Computed values

Formula & Symmetry & Theory & Result \\
\hline
Ac2PoO2 & I4/mmm, tetragonal & r2SCAN+rVV10 & unit cell volume (Z = 2) 250.7 Å³; volume per atom 25.07 Å³ \\
SiAs2Se5 & P21/m, monoclinic & r2SCAN+rVV10 & unit cell volume (16 atoms) 412.2 Å³ \\